When C5H13Cl3N2Zn in P2_1, monoclinic (under an applied pressure of 8 GPa) is calculated with rVV10, the electron band mass is 1.46 m_0. We ran r2SCAN+rVV10 on the (110) surface plane of MgTm2Se4 spinel (top layer a half-occupied layer of Tm, then Se, from the bulk band edges) (remark: 4f levels left out) and found that its valence band maximum below the vacuum level is 5.92 eV.